DFT results

bismuth disulfide (P-1) was studied in PET-OMAD-S (machine-learned potential), where its unit cell volume (Z = 2) equals 155.0 Å³.